tetragonal Li$_{2}$HgIn$_{2}$ [I4/mmm]
functional: r2SCAN+rVV10
total magnetic moment per atom: 0.00 μ_B/atom

orthorhombic Li$_{5}$SbS$_{4}$ [Cmc2$_{1}$]
functional: HSE06 hybrid DFT
total magnetic moment per atom: 0.00 μ_B/atom

orthorhombic ScSnSe$_{2}$Br [Pnma]
functional: DFT (PBE)
total magnetic moment per atom: 0.00 μ_B/atom

orthorhombic Ti$_{3}$CrNiH$_{5}$ [Imm2]
functional: r2SCAN meta-GGA
total magnetic moment per atom: 0.00 μ_B/atom

tetragonal Na$_{2}$MgSnS$_{4}$ [I$\bar{4}$]
functional: r2SCAN+rVV10
total magnetic moment per atom: 0.00 μ_B/atom

NaCu3Fe4O12 [Im-3]
functional: r2SCAN meta-GGA
total magnetic moment per atom: 0.61 μ_B/atom

NaMgN [Pnma]
functional: r2SCAN meta-GGA
total magnetic moment per atom: 0.00 μ_B/atom

tetragonal Au$_{3}$In$_{2}$Sn$_{4}$ [I$\bar{4}$m2]
functional: r2SCAN meta-GGA
total magnetic moment per atom: 0.00 μ_B/atom

RbCuThS3 [Cmcm]
functional: r2SCAN meta-GGA
total magnetic moment per atom: 0.00 μ_B/atom

rhombohedral LiAl$_{2}$B$_{2}$ [R$\bar{3}$m]
functional: r2SCAN meta-GGA
total magnetic moment per atom: 0.00 μ_B/atom

orthorhombic MgNb$_{2}$O$_{4}$ [Pnnm]
functional: r2SCAN meta-GGA
total magnetic moment per atom: 0.00 μ_B/atom

FeCoNi [P3m1], (11-20) surface, 3.7 Å film
functional: DFT (PBEsol)
total magnetic moment per atom: 1.77 μ_B/atom

monoclinic potassium metavanadate (KVO$_{3}$) [C2/c]
functional: DFT (PBEsol)
total magnetic moment per atom: 0.00 μ_B/atom

NaMgBi [Cmc21]
functional: r2SCAN+rVV10
total magnetic moment per atom: 0.00 μ_B/atom

rhombohedral Ir$_{4}$PtB$_{2}$ [R$\bar{3}$m]
functional: r2SCAN meta-GGA
total magnetic moment per atom: 0.00 μ_B/atom

LiCa2YO4 [Fmm2]
functional: r2SCAN meta-GGA
total magnetic moment per atom: 0.00 μ_B/atom

monoclinic Mn$_{2}$OsO$_{6}$ [C2]
functional: r2SCAN meta-GGA
remark: the magnetic order is undecided
total magnetic moment per atom: 0.00 μ_B/atom

orthorhombic CsClO$_{2}$ [Cmcm]
functional: r2SCAN meta-GGA
total magnetic moment per atom: 0.00 μ_B/atom

Ni3InGaS2 [R-3m]
functional: r2SCAN meta-GGA
total magnetic moment per atom: 0.00 μ_B/atom

cobaltkieserite (CoSO$_{4}$·H$_{2}$O)
functional: r2SCAN+U+rVV10
total magnetic moment per atom: 0.00 μ_B/atom

ScNi2Al [Fm-3m]
functional: DFT (PBE)
total magnetic moment per atom: 0.00 μ_B/atom

tetragonal rubidium cobalt trichloride (RbCoCl$_{3}$) [P4/mmm]
functional: r2SCAN+rVV10
total magnetic moment per atom: 0.00 μ_B/atom

EuPtIn2 [Cmcm]
functional: r2SCAN meta-GGA
total magnetic moment per atom: 1.77 μ_B/atom

tetragonal LiBeTaO$_{4}$ [I$\bar{4}$]
functional: DFT (PBE)
total magnetic moment per atom: 0.00 μ_B/atom